Calculated properties

According to r²SCAN-L, MoWSi2C4 [P3m1] has a cell volume V of 92.29 Å³ and a number of formula units Z of 1.
At the SevenNet-l3i5 (machine-learned potential) level, KScS$_2$ [P6$_3$/mmc] shows a unit-cell volume (Z = 2) of 185.7 Å³.